Calculated properties

Q: What does r2SCAN+U and HSE06 give for Fe4BaSb2O12 (#87)?
A: The strongest infrared line is 408 cm-1, the strongest infrared line's intensity is 2124 km/mol, the total infrared intensity is 16391 km/mol and the highest polar longitudinal frequency is 762 cm-1.